With r2SCAN, we obtain for Zr₇Co₂Se₂ (space group #44) a highest spin moment in any atom-centred sphere of 0.40 μ_B.